Calculated properties

Within SevenNet-l3i5 (machine-learned potential), VCrMoMn [P42/mmc] is found to have a volume of the conventional unit cell (8 atoms) of 103.3 Å³.
Within r2SCAN+rVV10, Pr2SeS2 [P-3m1] is found to have a volume of the conventional unit cell (Z = 1) of 136.1 Å³.
chalcopyrite ZGP [I-42d] was studied in DFT-r2SCAN, where its volume of the conventional unit cell (16 atoms) equals 318.0 Å³.
Within GFN1-xTB (tight binding), Ti8CN3 [C222] is found to have a volume of the conventional unit cell of 296.6 Å³ and a number of formula units Z of 2.
CsBi2F7 [Pmmn] was studied in DFT-r2SCAN, where its volume of the conventional unit cell (20 atoms) equals 384.4 Å³ and its volume per atom equals 19.22 Å³.
Within MACE-MPA-0 (machine-learned potential), Zn3CdMg2Se6 [P3m1] is found to have a volume of the conventional unit cell of 246.2 Å³ and a number of formula units Z of 1.
Tl3Mg2F7 [I4/mmm] was studied in DFT-r2SCAN, where its volume of the conventional unit cell (Z = 2) equals 432.0 Å³.
PaGeSb [P4/nmm] was studied in DFT-PBEsol, where its volume of the conventional unit cell equals 143.2 Å³ and its number of formula units Z equals 2.
SbSeO [I4/mmm] was studied in DFT-PBEsol, where its volume of the conventional unit cell equals 226.1 Å³, its number of atoms in the cell equals 12 and its volume per atom equals 18.84 Å³.
Within DFT-HSE06, Ni3Mn3Li5Mg [Imm2] is found to have a volume of the conventional unit cell (24 atoms) of 341.4 Å³ and a volume per atom of 14.22 Å³.
Bi2La3Te [Immm] was studied in DFT-PBEsol, where its volume of the conventional unit cell equals 412.8 Å³ and its number of formula units Z equals 2.
Within r2SCAN+rVV10, Sc2Te3 (scandium sesquitelluride) [Immm] is found to have a volume of the conventional unit cell (10 atoms) of 299.9 Å³.
Within DFT-r2SCAN, CuNiSr2Sb2 [P-6m2] is found to have a volume of the conventional unit cell (Z = 1) of 154.5 Å³ and a volume per atom of 25.75 Å³.
double perovskite lanthanum magnesium titanate was studied in r2SCAN+U, where its volume of the conventional unit cell equals 244.6 Å³ and its number of formula units Z equals 2.
Within OFR2, AgLaBaO4 [I4mm] is found to have a volume of the conventional unit cell (14 atoms) of 212.9 Å³.
CdNaCs2F6 [Fm-3m] was studied in DFT-r2SCAN, where its volume of the conventional unit cell equals 708.8 Å³, its number of formula units Z equals 4 and its volume per atom equals 17.72 Å³.
Rh2TiV3 [P4mm] was studied in DFT-r2SCAN, where its volume of the conventional unit cell equals 82.82 Å³ and its number of formula units Z equals 1.
MoWS2Se2 [P-6m2] was studied in PET-OMat-S+D3(BJ) (machine-learned potential), where its volume of the conventional unit cell equals 111.8 Å³, its number of atoms in the cell equals 6 and its volume per atom equals 18.63 Å³.
NiFeHf4As2 [Pm] was studied in DFT-r2SCAN, where its volume of the conventional unit cell equals 137.2 Å³, its number of atoms in the cell equals 8 and its volume per atom equals 17.15 Å³.
Within PET-OMAD-S (machine-learned potential), KSe (dipotassium diselenide) [P63/mmc] is found to have a volume of the conventional unit cell of 261.5 Å³ and a number of atoms in the cell of 8.
ZnSe (zinc(II) selenide) [P63/mmc] was studied in WC, where its volume of the conventional unit cell equals 73.34 Å³, its number of formula units Z equals 2 and its volume per atom equals 18.34 Å³.
Within DFT-r2SCAN, PbSn4Se5 [I4/mmm] is found to have a volume of the conventional unit cell of 553.8 Å³ and a number of atoms in the cell of 20.
WVCN [R-3m] was studied in SevenNet-l3i5 (machine-learned potential), where its volume of the conventional unit cell (hexagonal axes, 24 atoms) equals 232.5 Å³ and its volume per atom equals 9.688 Å³.
Within DFT-HSE06, Al5PtNbTi [Pmm2] is found to have a volume of the conventional unit cell of 124.7 Å³, a number of atoms in the cell of 8 and a volume per atom of 15.59 Å³.
Within PET-OMat-S (machine-learned potential), NiRuSi4 [P4/mmm] is found to have a volume of the conventional unit cell of 85.72 Å³ and a number of formula units Z of 1.
Within r2SCAN+D3(BJ), Zr2SnS6 [P-3m1] is found to have a volume of the conventional unit cell (9 atoms) of 204.7 Å³.
Within DFT-r2SCAN, AuY5Se4 [I4/m] is found to have a volume of the conventional unit cell of 490.6 Å³ and a number of formula units Z of 2.
Within DFT-PBEsol, InF3 (indium(III) fluoride) [Pm-3m] is found to have a volume of the conventional unit cell of 70.40 Å³, a number of formula units Z of 1 and a volume per atom of 17.60 Å³.
Within DFT-r2SCAN, PbGe3 [I-42d] is found to have a volume of the conventional unit cell (16 atoms) of 431.0 Å³.
Within PET-MAD-S 1.6 (machine-learned potential), Al2CuPt [Cmme] is found to have a volume of the conventional unit cell (Z = 4) of 220.1 Å³.
NaLiAg2HfS4 [P-42m] was studied in AM05, where its volume of the conventional unit cell (9 atoms) equals 220.1 Å³ and its volume per atom equals 24.46 Å³.
Tl2GaTiAs3O12 [Cc] was studied in DFT-r2SCAN, where its volume of the conventional unit cell equals 1126 Å³ and its number of atoms in the cell equals 76.